DFT results

With r2SCAN, we obtain for tetragonal Pd9Fe2Ta (space group P4/mmm, tetragonal) a magnetic moment per atom of 0.0 μ_B/atom. Calculations on tetragonal IrTa8 (space group I4/mmm, tetragonal) with r2SCAN yield an ωp of 5.14 eV, a r.m.s. Fermi speed of 4.48 ×10⁵ m/s, an interconnect figure of merit ρλ of 9.28 ×10⁻¹⁶ Ω m², a min. plasma freq. of 4.24 eV, a maximum Drude plasma frequency of 6.57 eV and a best-axis ρλ of 5.59 ×10⁻¹⁶ Ω m². With r2SCAN, we obtain for RaAl2As2O7 (space group R32) an electric field gradient (EFG) Vzz at arsenic nuclei of -26.1 ×10²¹ V/m², an asymmetry parameter of the electric field gradient at As of 0.00, an absolute value of eQV_zz/h at the arsenic nucleus of 196 MHz and an As NQR frequency ν_NQR (highest line) of 98.0 MHz. Calculations on Pr incorporated on the Pb sublattice in monoclinic Pb3GeO5 (space group P2_1, no. 4) (on the 2a site, fractional coordinates 0.01, 0.73, 0.5) with r2SCAN with HSE06 band edges (remark: further charges may be stable; 4f levels left out) yield an E(+1/0) - E_VBM of 3.27 eV and an E_CBM - E(+1/0) of 0.03 eV.